{"formula": "B₃C₅Ce₃U", "sg": "Pmm2", "xc": "r2SCAN", "mean Ce–neighbor distance (11 nearest neighbors) [Å]": 2.699}